At the r2SCAN+rVV10 level, an orthorhombic Ni2Si(001)/tetragonal CuInTe2(110) junction (remark: this method failed a lab check: work of separation) shows a work of separation W_sep of 1.59 J/m2.